DFT results

Task: estimate the DFT-LDA result for orthorhombic Al₃PAs₂ (space group Imm2) (remark: doubtful).
Answer: mean electron effective mass 0.34 electron masses

Task: estimate the WC result for BN (space group F-43m) (-2% biaxial strain in the (110) plane).
Answer: mean electron effective mass 0.38 electron masses

Task: estimate the SCAN result for orthorhombic In₂O₃ (space group Pbcn) (+1% biaxial strain in the (001) plane).
Answer: mean electron effective mass 0.16 electron masses
When unstrained In2O3 (cubic, Ia-3) is measured, the electron mass is 0.3 m_e.

Task: estimate the GLLB-SC result for cubic K₃Bi (space group Fm-3m).
Answer: mean electron effective mass 0.16 electron masses

Q: What does DFT-LDA give for tetragonal AlBAs₂ (space group P-4m2) (remark: doubtful)?
A: The mean electron effective mass is 0.44 electron masses.

Q: What does r2SCAN meta-GGA give for tetragonal AlB₂N₂P (space group I-4m2) (-1.2% biaxial strain in the (001) plane)?
A: The mean electron effective mass is 0.34 electron masses.

Task: estimate the r2SCAN meta-GGA result for rhombohedral GaAlN₂ (space group R3m) (+0.8% biaxial strain in the (0001) plane).
Answer: mean electron effective mass 0.23 electron masses

Task: estimate the GGA-PBE result for rhombohedral NaNCO (space group R3m) (+2% biaxial strain in the (0001) plane, other dimensions held).
Answer: mean electron effective mass 0.66 electron masses

Task: estimate the r2SCAN meta-GGA result for rhombohedral SrGa₂As₂O₇ (space group R32).
Answer: mean electron effective mass 1.71 electron masses

Task: estimate the r2SCAN meta-GGA result for tetragonal CaCu₂O₂ (space group I4₁/amd).
Answer: mean electron effective mass 0.27 electron masses

Q: What does revPBE give for chalcopyrite-type LiPN₂ (at 20 GPa)?
A: The mean electron effective mass is 0.43 electron masses.

Task: estimate the DFT-LDA result for Al3BN4 (space group Cm) (remark: doubtful).
Answer: mean electron effective mass 0.73 electron masses

Task: estimate the GGA-PBE result for rhombohedral AgNbO₃ (space group R-3).
Answer: mean electron effective mass 1.73 electron masses

Task: estimate the vdW-DF-C09 result for rhombohedral InBPSb (space group R3m).
Answer: mean electron effective mass 0.33 electron masses

Task: estimate the DFT-LDA result for rhombohedral Zn₂STe (space group R3m) (-1.5% uniaxial strain along [0001], other dimensions held).
Answer: mean electron effective mass 0.12 electron masses

Q: What does GGA-PBEsol give for antifluorite Rb₂Te (space group Fm-3m)?
A: The mean electron effective mass is 0.29 electron masses.

Task: estimate the GGA-PBEsol result for rhombohedral K₄CdSb₂ (space group R-3m).
Answer: mean electron effective mass 0.22 electron masses

Q: What does revPBE give for rhombohedral BAlN₂ (space group R-3m)?
A: The mean electron effective mass is 0.44 electron masses.

Q: What does WC give for cubic Cu₂O (space group Pn-3m)?
A: The mean electron effective mass is 0.94 electron masses.
In the lab, it shows an electron mass of 1 m_e.

Q: What does GFN1-xTB (tight binding) give for trigonal B₂NP (space group P3m1)?
A: The mean electron effective mass is 0.74 electron masses.

Task: estimate the r2SCAN meta-GGA result for tetragonal LaPS₄ (space group I-4).
Answer: mean electron effective mass 0.47 electron masses

Q: What does revPBE give for rhombohedral B₆O (space group R-3m) (-3% biaxial strain in the (0001) plane)?
A: The mean electron effective mass is 0.33 electron masses.

Task: estimate the r2SCAN meta-GGA result for orthorhombic CsCu₂I₃ (space group Cmcm) (+2.25% biaxial strain in the (010) plane).
Answer: mean electron effective mass 0.28 electron masses

Q: What does r²SCAN+D3(BJ) give for tetragonal InGa₂Al₂As₅ (space group I-4m2) (+3% biaxial strain in the (001) plane)?
A: The mean electron effective mass is 0.07 electron masses.

Q: What does WC give for tetragonal Al₂PAs (space group P-4m2) (+2% biaxial strain in the (001) plane, other dimensions held)?
A: The mean electron effective mass is 0.29 electron masses.

Task: estimate the DFT-LDA result for trigonal GeBi₃SbTe₇ (space group P3m1) (+2.4% biaxial strain in the (0001) plane, other dimensions held).
Answer: mean electron effective mass 0.12 electron masses

Q: What does mBJ give for rhombohedral NaInO₂ (space group R-3m) (+0.5% uniaxial strain along [0001])?
A: The mean electron effective mass is 0.43 electron masses.

Q: What does GGA-PBEsol give for Ba2BiTaO6 (space group R-3) (-1.6% biaxial strain in the (0001) plane)?
A: The mean electron effective mass is 0.48 electron masses.

Q: What does r2SCAN meta-GGA give for tetragonal CaFeO₂ (space group P-42₁m)?
A: The mean electron effective mass is 0.41 electron masses.

Task: estimate the GGA-PBEsol result for GaBPSb (space group P3m1).
Answer: mean electron effective mass 0.37 electron masses

Task: estimate the optB88-vdW result for HgF2 (space group Fm-3m).
Answer: mean electron effective mass 0.27 electron masses

Task: estimate the GLLB-SC result for 3C-SiC (space group F-43m) (at 6 GPa).
Answer: mean electron effective mass 0.30 electron masses
In the lab, SiC (zincblende, F-43m) at ambient pressure shows an electron mass of 0.31 m_e.